Computed values

With r2SCAN+D3(BJ), we obtain for Cu2SnCl6 in R-3 a V/N of 22.6 Å3/atom.